{"compound": "zinc-blende ZnSe", "space_group": "F-43m", "system": "-0.8% uniaxial strain along [001]", "method": "DFT (PBE)", "strain-induced change in total energy [meV/atom]": 0.203, "uniaxial stress (tension positive) [GPa]": -0.331}
{"compound": "Rb2SiF6", "space_group": "Fm-3m", "method": "r2SCAN meta-GGA", "mean energy of the filled rubidium p states [eV]": -6.42, "energy of the F p band bottom relative to the Rb p band top [eV]": 1.90}
{"compound": "ScLiS2", "space_group": "R-3m", "method": "r2SCAN+rVV10", "εs": 18}
{"compound": "LaPd2As2", "space_group": "I4/mmm", "system": "-2% biaxial strain in the (001) plane", "method": "DFT-LDA", "remark": "without LO-TO splitting", "highest phonon wavenumber at q = 0 (without LO–TO splitting) [1/cm]": 239}
{"compound": "Fe3Mg7O10", "space_group": "P-3m1", "method": "r2SCAN meta-GGA", "theoretical density [g/cm³]": 4.24, "energy above the convex hull of competing phases [meV/atom]": 50, "cohesive energy (E_coh) [eV per atom]": 5.18, "density of states at the Fermi level [per eV per atom]": 0.17}
{"compound": "TaWS4", "space_group": "P-6m2", "method": "r2SCAN+rVV10", "density of electronic states g(E) within roughly 0.4 eV on either side of the Fermi level [states/eV per atom]": 0.320}
{"compound": "Cs2PoI6", "space_group": "Fm-3m", "system": "temperature: 300", "method": "PET-MAD, anharmonic (SCPH), static frequency at 300 K (on a structure that the potential relaxed and DFT didn't)", "lowest static optical phonon frequency at Γ (SCPH, ML potential, 300 K) [1/cm]": 14}
{"compound": "NbTaCN", "space_group": "Pmm2", "method": "DFT (PBEsol)", "ρ(300 K) [μΩ·cm]": 21}
{"compound": "Al2InPAs2", "space_group": "I-4m2", "system": "-0.75% equibiaxial strain in (001)", "method": "DFT (PBEsol)", "lowest ω_opt(Γ) (< 0 if imaginary) [1/cm]": 61.77, "κl,avg (300 K) [W m-1 K-1]": 16.62, "lattice thermal conductivity perpendicular to the c axis at room temperature [W m-1 K-1]": 19.55, "mean phonon thermal conductivity κph at room temperature, excluding phonon-isotope scattering [W m-1 K-1]": 16.64}
{"compound": "ZnCu4La", "space_group": "P-6m2", "method": "r2SCAN meta-GGA", "theoretical density [g/cm³]": 7.92, "cohesive energy (E_coh) [eV per atom]": 3.67, "density of states at the Fermi level [per eV per atom]": 0.637}
{"compound": "Na4LiC3N5", "space_group": "I4mm", "method": "HSE06 hybrid DFT", "theoretical lowest direct bandgap [eV]": 4.85}
{"compound": "Ga2SrSiS6", "space_group": "P1", "method": "r2SCAN, of the electrons alone, at long wavelengths", "Δn": 0.090, "real part of the refractive index": 2.281}
{"compound": "MnLi4O3", "space_group": "I-4m2", "method": "r2SCAN meta-GGA", "average volume per atom [A^3/atom]": 9}
{"compound": "BeICl", "space_group": "Immm", "system": "temperature: 300, bands: hse06, carriers: holes, doping: 19", "method": "phonons at Γ and the response to a field (r2SCAN+rVV10)", "static permittivity entered in the AMSET transport calculation": 4.0, "effective PO phonon energy ħω_PO [meV]": 66}
{"compound": "Al2TlAsO6", "space_group": "P312", "method": "PBEsol, quasi-harmonic to first order", "orientationally averaged linear TEC α at room temperature (GGA-PBEsol) [10⁻⁶/K]": 14.0, "average Grüneisen parameter at room temperature (PBEsol)": 1.22, "αV BT (300 K, PBEsol) [MPa/K]": 2.56, "axial thermal expansivity αa at room temperature using the PBEsol functional [10⁻⁶/K]": 6.6, "αb (300 K, PBEsol) [10⁻⁶/K]": 6.6, "CTE ∥ c at room temperature (PBEsol) [10⁻⁶/K]": 28.9}
{"compound": "diamond-cubic Ge", "space_group": "Fd-3m", "system": "+1.5% equibiaxial strain in (001)", "method": "DFT (PBEsol)", "remark": "doubtful", "density of electronic states g(E) within roughly 0.2 eV on either side of the Fermi level [states/eV per atom]": 0.025}
{"compound": "H2O", "space_group": "Cmc21", "method": "a switching path (energies and Berry phases in r2SCAN+rVV10)", "theoretical polarization switching field [MV/cm]": 107.1}
{"compound": "CrS", "space_group": "P4/nmm", "experimental value": "CrS (phase not stated): formation enthalpy -150.5 kJ/mol, or -0.7799 eV/atom (298.15 K)", "method": "r2SCANh", "formation energy [eV per atom]": -0.9}
{"compound": "Pb5Ca2Si", "space_group": "P4/mmm", "system": "wavelength: 532, thickness: 10", "method": "DFT (PBEsol)", "smallest principal value of ħω_p [eV]": 4.31, "optical reflectance for 532 nm light [%]": 81, "−ε1/ε2 at 532 nm": 1.77, "L*": 93, "colour coordinate a*": 0.00, "b*": 2}
{"compound": "Li2SiO3", "space_group": "Cmc21", "method": "GW (G0W0@r2SCAN)", "theoretical E_gap [eV]": 9.0}
{"compound": "NbRbO3", "space_group": "Pbcm", "method": "r2SCAN meta-GGA", "net magnetization [μ_B/atom]": 0.0}
{"compound": "Al2Mg2SrN4", "space_group": "Cm", "method": "r2SCAN meta-GGA", "formation energy [eV per atom]": -1.3}
{"compound": "YNiBC", "space_group": "P4/nmm", "method": "r2SCAN meta-GGA", "net magnetization [μ_B/atom]": 0.0}
{"compound": "chalcopyrite ZnGeAs2", "space_group": "I-42d", "experimental value": "hole mass 0.4 m_e (chalcopyrite)", "method": "mBJ", "direction-averaged hole mass mh (harmonic mean) [m_0]": 0.162}